First-principles data

According to PBE, CdCl2-type NiCl2 (space group R-3m) (remark: other calculations of this phase find no net moment) has a total magnetic moment of 2.00 μB per formula unit. According to r2SCAN, titanite-type CaAlSiO4F has a total magnetic moment of 0.00 μB per formula unit. According to r2SCAN, tetragonal Ba2Hg (space group P4/mmm) has a total magnetic moment of 0.08 μB per formula unit. According to r2SCAN+rVV10, monoclinic W3RhP2 (space group P2_1/m) has a total magnetic moment of 0.00 μB per formula unit.